| crystal | space group | case | method | result |
|---|---|---|---|---|
| tetragonal LaRh$_2$GaP (lanthanum rhodium gallium phosphide) | P4/nmm | - | r2SCAN | ε$_2$ at 0.5 eV excluding the intraband (Drude) term 78; ε$_2$ at 0.75 eV excluding the intraband (Drude) term 38; ε$_2$ at 1 eV excluding the intraband (Drude) term 17; ε$_2$ at 1.25 eV excluding the intraband (Drude) term 16; ε$_2$ at 1.5 eV excluding the intraband (Drude) term 18; ε$_2$ at 2 eV excluding the intraband (Drude) term 13 |
| orthorhombic GaAl$_2$P$_3$ (gallium aluminum phosphide) | C222 | - | r2SCAN | theoretical lowest direct band-gap energy E$_{dir}$ 1.949 eV |
| CaCr2Se4 | P2/m | at 600 K | r2SCAN | median group velocity of heat-carrying phonons along the direction of highest thermal conductivity 1.8 km s⁻¹; median phonon scattering time for heat-carrying modes in the direction of best heat conduction 5.1 ps |
| SrCa3S4 | Cmmm | - | mBJ | hole effective mass (harmonic mean over directions) 0.662 mₑ |